DFT results

When Ge2 Hf1 Zr1 (Pm, #6) is calculated with GGA-PBEsol, the unit cell volume is 72.12 Å³ and the number of formula units Z is 1.